[r2SCAN+rVV10] Sr₂HfRuO₆ [I4/m, #87]: total moment μ_tot = 2.0 μB per formula unit
[r2SCAN meta-GGA] Sc₂Cu₃Si [P6₃/mmc, #194]: total moment μ_tot = 0.00 μB per formula unit
[DFT (PBEsol)] CoNi₄Ag₃ [Cmmm, #65] (remark: another spin order may be lower): total moment μ_tot = 3.79 μB per formula unit
[r2SCAN meta-GGA] LiBeBO₃ [P1̄, #2]: total moment μ_tot = 0.00 μB per formula unit